First-principles data

When TiCu3 (Fm-3m) is calculated with DFT (r2SCAN), the unit-cell volume is 201.6 Å³, the number of atoms in the cell is 16 and the volume per atom is 12.60 Å³.
When pyrochlore Mn2Sc2O7 is calculated with DFT (r2SCAN), the unit-cell volume is 878.2 Å³ and the number of formula units Z is 8.
When SnRe2S5Te (P3m1) is calculated with rev-vdW-DF2, the unit-cell volume is 183.7 Å³, the number of formula units Z is 1 and the volume per atom is 20.42 Å³.
We ran DFT (LDA) on ordered InP0.2Sb0.8 (R3m) and found that its unit-cell volume (hexagonal axes) is 954.9 Å³ and its number of atoms in the cell is 30.
When Zr4ZnGa3 (Pmm2) is calculated with DFT (r2SCAN), the unit-cell volume (Z = 1) is 153.8 Å³.
When Pb2MgSn2S5 (R-3m) is calculated with PET-OMAD-S (machine-learned potential), the unit-cell volume (hexagonal axes) is 696.3 Å³ and the number of atoms in the cell is 30.
When CuScTe2 (P3m1) is calculated with r2SCAN+rVV10, the unit-cell volume (4 atoms) is 102.2 Å³.
We ran PW91 on TaSiGeC (R3m) and found that its unit-cell volume (hexagonal axes, 12 atoms) is 204.4 Å³.
We ran DFT (LDA) on ordered PbS0.25Te0.75 (R-3m) and found that its unit-cell volume (hexagonal axes) is 719.9 Å³ and its number of atoms in the cell is 24.
When Lu2ScNb (Pmm2) is calculated with DFT (LDA), the unit-cell volume (Z = 1) is 89.44 Å³.
We ran DFT-PBEsol on Hg2AgAlTe4 (I-42m) and found that its unit-cell volume is 514.8 Å³ and its number of atoms in the cell is 16.
When Ba3Nb2SnO9 (P-3m1) is calculated with DFT (r2SCAN), the unit-cell volume is 209.4 Å³ and the number of atoms in the cell is 15.
We ran hybrid DFT (HSE06) on Ga4Sn2TeS (I-4) and found that its unit-cell volume is 441.2 Å³ and its number of formula units Z is 2.
We ran PBEsol+D3 on SrCdOSe (P63mc) and found that its unit-cell volume (Z = 2) is 178.8 Å³.
We ran CHGNet 0.3.0 (machine-learned potential) on B11 TiAu (remark: doubtful: it relaxed to a cell whose proportions differ from the given one's by over 8%) and found that its unit-cell volume (4 atoms) is 69.20 Å³.
We ran DFT (r2SCAN) on NbCu (P4/mmm) and found that its unit-cell volume (Z = 1) is 29.55 Å³.
When Sc6TeSe (Amm2) is calculated with HISS+SOC, the unit-cell volume is 360.0 Å³ and the number of formula units Z is 2.
We ran r2SCAN+rVV10 on TaHfW3 (I4mm) and found that its unit-cell volume is 169.9 Å³ and its number of atoms in the cell is 10.
When CaSb2F12 (R-3) is calculated with r2SCAN+rVV10, the unit-cell volume (hexagonal axes) is 634.0 Å³, the number of atoms in the cell is 45 and the volume per atom is 14.09 Å³.
We ran DFT-PBE on ordered Mg0.5Cd0.5Se (R3m) and found that its unit-cell volume (hexagonal axes) is 339.7 Å³, its number of atoms in the cell is 12 and its volume per atom is 28.30 Å³.
When Hf2NiRu (P4/mmm) is calculated with DFT (r2SCAN), the unit-cell volume (4 atoms) is 65.60 Å³.
We ran r2SCAN+rVV10 on KNi2S3 (R-3m) and found that its unit-cell volume (hexagonal axes, 36 atoms) is 710.3 Å³.
When CaInO2Cl (C2/m) is calculated with hybrid DFT (HSE06), the unit-cell volume (20 atoms) is 369.3 Å³.
We ran DFT-PBE on ordered Mg0.25Zn0.75Se (I-42m) and found that its unit-cell volume is 395.4 Å³ and its number of atoms in the cell is 16.
We ran DFT (r2SCAN) on zinc(II) sulfide (P3m1) and found that its unit-cell volume (Z = 20) is 782.8 Å³.
When vanadium digermanide (P6222) is calculated with r2SCAN+rVV10, the unit-cell volume (Z = 3) is 128.6 Å³.
When Ti3Pt4 (I4/mmm) is calculated with DFT-PBEsol, the unit-cell volume is 217.8 Å³ and the number of formula units Z is 2.
When TiPd2Au4 (C2/m) is calculated with DFT (r2SCAN), the unit-cell volume is 228.9 Å³ and the number of formula units Z is 2.
We ran DFT-PBEsol on Ga3AlN2P2 (R3m) and found that its unit-cell volume (hexagonal axes) is 371.9 Å³ and its number of formula units Z is 3.
We ran OFR2 on Mg3NiO4 (Cmmm) and found that its unit-cell volume is 146.0 Å³ and its number of atoms in the cell is 16.
We ran DFT (r2SCAN) on Cs2Tl3OsO6 (C2/m) and found that its unit-cell volume is 491.8 Å³, its number of formula units Z is 2 and its volume per atom is 20.49 Å³.
We ran DFT (LDA) on NbIr2Al (P4/mmm) and found that its unit-cell volume is 56.70 Å³ and its number of atoms in the cell is 4.